Computed values

Compound; Symmetry; Method; Result
Si(TeO3)2; P2_1, No. 4; r2SCAN+rVV10; "volume of the unit cell (18 atoms) 227.9 Å³; volume per atom 12.66 Å³"
Rb2PtAs2; Pnma, No. 62; r2SCAN; "volume of the unit cell 651.6 Å³; number of atoms in the cell 20"